KTlBr2 [P4/mmm] by HSE06 hybrid DFT → calculated smallest valence-to-conduction band separation at the same k-point 3.19 eV
BKSe₃ [Cc] by DFT (PBEsol) → calculated smallest valence-to-conduction band separation at the same k-point 1.43 eV